First-principles data

## Br6 Sn2 Sr1 (#12), (201) surface
DD-RSH-CAM, as a correction to r2SCAN+rVV10 results
surface electron affinity (EA) from the DD-RSH-CAM hybrid functional: 3.41 eV
ionisation energy of the most stable surface (DD-RSH-CAM): 7.66 eV